Simulation summary

formula	symmetry	theory	energy above hull [meV/atom]	density [g/cm³]	formation energy with spin-orbit coupling [eV/atom]
VMnTlCl6	C2	r²SCAN+U+rVV10	28	3.56	-1.439